Calculated properties

Compound, Method, Remark, Result
monolayer Cu2WS4 stacked on monolayer phosphorene, r²SCAN+rVV10 with HSE06 band edges, this method failed a lab check: barrier for holes, valence-band offset (phosphorene minus Cu2WS4) 0.947 eV
monolayer Mg(OH)2 stacked on monolayer WTeS, r²SCAN+rVV10 with HSE06 band edges, this method failed a lab check: barrier for holes, valence-band offset (WTeS minus Mg(OH)2) -0.319 eV
monolayer CdBr2 stacked on monolayer HfSeS, r²SCAN+rVV10 with HSE06 band edges, this method failed a lab check: barrier for holes, valence-band offset (HfSeS minus CdBr2) 1.76 eV
monolayer WS2 stacked on monolayer In2Se3-tet, r²SCAN+rVV10 with HSE06 band edges, this method failed a lab check: barrier for holes, valence-band offset (In2Se3-tet minus WS2) 0.371 eV